{"compound": "hexagonal PtCu", "space_group": "P63/mmc, hexagonal", "method": "revTPSS", "unit cell volume [Å³]": 53.52, "number of atoms in the cell": 4}
{"compound": "CsKNbSeS2", "space_group": "P-1", "method": "r²SCAN+rVV10", "cell volume (Z = 2) [Å³]": 396.1, "volume per atom [Å³]": 33.01}
{"compound": "orthorhombic Ir4Al5Ge", "space_group": "Cmmm, orthorhombic", "method": "PET-OMAD-S (machine-learned potential)", "unit cell volume (Z = 2) [Å³]": 281.3, "volume per atom [Å³]": 14.07}
{"compound": "tetragonal WZrS4", "space_group": "I-4, tetragonal", "method": "PBEsol", "cell volume V (Z = 2) [Å³]": 271.0, "volume per atom [Å³]": 22.59}
{"compound": "tetragonal AlGa2P3", "space_group": "I-4m2, tetragonal", "method": "PBEsol", "cell volume [Å³]": 242.6, "number of formula units Z": 2}
{"compound": "TiNi2Al", "space_group": "Fm-3m", "method": "PET-OMat-S (machine-learned potential)", "volume of the unit cell [Å³]": 204.0, "number of atoms in the cell": 16}
{"compound": "tetragonal HfTi3Zn4", "space_group": "I4/mmm, tetragonal", "method": "HSE06", "volume of the unit cell [Å³]": 258.8, "number of formula units Z": 2}
{"compound": "perovskite potassium magnesium fluoride", "space_group": "Pm-3m, cubic", "method": "r2SCAN", "cell volume V [Å³]": 62.60, "number of formula units Z": 1}
{"compound": "trigonal Sr2Bi2Te5", "space_group": "P-3m1, trigonal", "method": "r²SCAN+rVV10", "unit cell volume (Z = 1) [Å³]": 324.6}
{"compound": "spinel cadmium thioaluminate", "method": "r²SCAN+rVV10", "unit cell volume [Å³]": 1083, "number of formula units Z": 8}
{"compound": "orthorhombic Y2ScAl2", "space_group": "Immm, orthorhombic", "method": "r2SCAN", "unit cell volume [Å³]": 253.4, "number of atoms in the cell": 10, "volume per atom [Å³]": 25.34}
{"compound": "rhombohedral BaAu2Si", "space_group": "R3m, rhombohedral", "method": "PBEsol", "conventional cell volume (hexagonal axes) [Å³]": 292.5, "number of atoms in the cell": 12}